| compound | space group | case | theory | remark | result |
|---|---|---|---|---|---|
| amorphous Si62P20Zn18 oxide | - | - | r2SCAN+rVV10 | a learned potential made the glass | density d 2.67 g/cm3 |
| Y$_3$Pd$_7$Ge$_4$ | #12 | - | DFT (r2SCAN) | - | real part of the dielectric function at 633 nm -0.57; imaginary part of the dielectric function at 633 nm 16 |
| ScSbSeTe2 | C2/m | neutral Te-on-Se antisite (next to 6 Sb), 30-atom cell, from the pure elements | HSE06+D3(BJ) | doubtful: it includes the strain energy of another functional's geometry | defect formation energy 0.4 eV |
| rhombohedral BaTiO$_3$ | - | calculated at 300 K | DFT (r2SCAN) | - | median free path ℓ of the phonons that carry heat 31 nm; median heat-carrier speed 3.5 km/s; median heat-carrier lifetime 8.0 ps |
| Mg$_2$AsF | #11 | - | DFT (r2SCAN) | - | volume per atom 17 Å³/atom |
| BaMgMnTe$_3$ | #63 | - | r2SCAN+rVV10 | - | specific isochoric heat capacity c$_v$ at T = 298 K 0.242 J g⁻¹ K⁻¹ |
| Zr$_4$Ni$_2$In$_5$ | #10 | - | DFT (r2SCAN) | - | 4d-projected electron count per Zr site in the occupied bands 3.1; zirconium 4d band centre (filled states only, Fermi level at zero) -2.19 eV; 3d-projected electron count per Ni site in the occupied bands 8.8; nickel 3d band centre (filled states only, Fermi level at zero) -2.58 eV; 5s-projected electron count per In site in the occupied bands 1.1; indium 5s band centre (filled states only, Fermi level at zero) -6.03 eV |
| CrNbTe$_5$ | #11 | - | r2SCAN+rVV10 | - | absolute value of the spin moment μ$_S$ at the Cr site (SOC included) 3.09 μB |
| Ba$_3$Ag$_4$Ge$_2$ | #12 | - | DFT (r2SCAN) | - | ε$_2$^inter(3 eV) 6.0; ε$_2$^inter(5 eV) 4.8 |
| TaNb$_4$N$_5$ | #38 | - | MACE-MPA-0 (machine-learned potential) | - | formation energy per atom -1.1 eV/atom |
| Mg$_2$TiO$_4$ | #91 | $\mathrm{Mg_{Ti}}$ center | hybrid DFT (HSE06) | further charges may be stable | E(0/2-) - E$_{VBM}$ 1.67 eV; E$_{CBM}$ - E(0/2-) 3.56 eV |
| LiCa₂AuN₂ | P4₂/mnm | - | DFT (r2SCAN) | - | elastic constant C$_{11}$ 156 GPa; elastic constant C$_{12}$ 88.0 GPa; elastic constant C$_{13}$ 35.1 GPa; elastic constant C$_{33}$ 124 GPa; elastic constant C$_{44}$ 32.6 GPa; elastic constant C$_{66}$ 86.4 GPa |